Computed values

Q: What does DFT-r2SCAN give for tetragonal Ti₅Mn₄Ag (P4/mmm)?
A: The electric field gradient Vzz at Ag is -6.27 ×10²¹ V/m² and the Ag-site field-gradient asymmetry parameter is 0.00.

Task: estimate the DFT-r2SCAN result for orthorhombic B₂AsP (Cmmm).
Answer: magnetic moment 0.0 μB/atom

Task: estimate the DFT-r2SCAN result for tetragonal Sc₄Pt₅In (P4/mmm).
Answer: perceptual lightness L* 77, color coordinate a* 0.00, CIELAB b* (+ yellow, − blue) 28 and C* (CIELAB color) 28

Q: What does DFT-HSE06 give for triclinic C₆H₉Br₂IN₂ (P1̄)?
A: The calculated band gap is 3.0 eV.

Task: estimate the DFT-HSE06 result for GdSiO (R-3m).
Answer: calculated Eg^dir 1.36 eV

Task: estimate the DD-RSH-CAM result for H in an interstitial position (Hᵢ) in rhombohedral TlCd(NO₂)₃ (R3).
Answer: (+/0) defect level above the top of the valence band 3.10 eV, (+/0) defect level below the bottom of the conduction band 2.83 eV, (0/−) defect level above the top of the valence band 3.84 eV and (0/−) defect level below the bottom of the conduction band 2.09 eV

Q: What does DFT-r2SCAN give for tetragonal Hf₃NbRh₂ (P4/mmm)?
A: The E_form is -0.6 eV/atom.

Task: estimate the r2SCANh result for monoclinic C₃H₅AuClN (P2₁/m) (at 0.5 GPa).
Answer: calculated band gap 4.3 eV

Q: What does r2SCAN+rVV10 give for a (021)-oriented orthorhombic YScSe₃ surface (Cmcm)?
A: The E_surf is 0.7 J/m².

Q: What does PET-OMAD-S (machine-learned potential) give for tetragonal Y₂ZnGa₃Al₄ (P4̄m2)?
A: The atomic volume is 19 Å³ per atom.

Task: estimate the GW (G0W0@r2SCAN) result for rhombohedral ordered Mg₀.₅Hg₀.₅S (R3̄m) (at 2 GPa).
Answer: calculated band gap 2.9 eV

Q: What does r2SCAN+rVV10 give for C4H12N2O8SeU (C2/m)?
A: The calculated lowest direct energy gap with spin–orbit effects is 2.38 eV.